DFT-HSE06 gives ZnAlSbTe [P3m1] (wavelength: 248) a refractive index at 248 nm on HSE06's bands of 2.87 and a birefringence at 248 nm on HSE06's bands of 0.080.